Simulation summary

VAu2N in C2/m, #12 by r²SCAN => calculated density 14.11 g cm⁻³, formation energy with respect to competing phases 81 meV atom⁻¹, cohesive energy 4.67 eV per atom, total density of states (TDOS) at E_F 0.27 per eV per atom